Computed values

- ferroelectric LiNbO3 in R3c, +1.2% uniaxial strain along [0001]: G0W0+BSE electron–hole binding energy of the lowest direct excitonic state 0.721 eV, spectral position of the lowest-energy bright exciton 5.086 eV, refractive index n at 589 nm with electron-hole interaction 2.283; vs measured: unstrained LiNbO3 (R3c): refractive index 2.29 (at 633 nm, zero field)
- GaZnZr2 in P21/m, monoclinic: r2SCAN meta-GGA n(Ga 4p) per atom summed over filled states 2.8, occupied Ga 4p band center relative to the Fermi level -2.18 eV
- Fe2NiPt4Cu in P4mm: r2SCAN meta-GGA n(Fe 3d) per atom summed over filled states 6.5, occupied Fe 3d band center relative to the Fermi level -3.35 eV, n(Ni 3d) per atom summed over filled states 8.7, occupied Ni 3d band center relative to the Fermi level -2.17 eV, n(Pt 5d) per atom summed over filled states 9.1, occupied Pt 5d band center relative to the Fermi level -3.62 eV
- F6InNiTl in P312, trigonal: r²SCAN+U E_form -2.4 eV/atom
- RbPt3AlO8 in Cm: r²SCAN + spin-orbit coupling VB spin splitting 40 meV, valence-band spin-splitting coefficient α 0.14 eV Å, energy separation of the spin-split conduction bands 70 meV
- MnRhPtZn in F-43m: r2SCAN meta-GGA modulus of rigidity 69.5 GPa, Young modulus 186 GPa, Poisson ratio 0.34, ρ_calc 12.4 g/cc, hydrostatic bulk modulus 188 GPa, universal anisotropy index A^U 1.9
- Ba2O6PuSr in P21/c, monoclinic: r²SCAN+U convex hull distance ΔE_hull 0.0 meV per atom, ρ_calc 6.80 g/cc
- monoclinic MoO2 in P21/c: PBE0 calculated electronic band gap 1.1 eV
- La2O4Pd in P4/ncc, tetragonal: r2SCAN meta-GGA n(La 5d) per atom summed over filled states 1.2, centroid of the occupied La 5d PDOS (E_VBM = 0) -3.13 eV, n(La 4f) per atom summed over filled states 0.2, centroid of the occupied La 4f PDOS (E_VBM = 0) -2.05 eV, n(Pd 4d) per atom summed over filled states 8.6, centroid of the occupied Pd 4d PDOS (E_VBM = 0) -2.19 eV
- BNV3 in Pnma, orthorhombic: r²SCAN with the coupling to phonons Sommerfeld coefficient γ (r2SCAN, SOC-corrected where applicable) 8.76 mJ/(mol K²)
- Ta2NiSe7 in C2/m: r²SCAN+rVV10 K_0 39 GPa
- AgSrZn11 in C2/m, monoclinic: r2SCAN meta-GGA interband contribution to ε_2 at 0.5 eV 111, interband contribution to ε_2 at 0.75 eV 71, interband contribution to ε_2 at 1 eV 48, interband contribution to ε_2 at 1.25 eV 35, interband contribution to ε_2 at 1.5 eV 36, interband contribution to ε_2 at 2 eV 26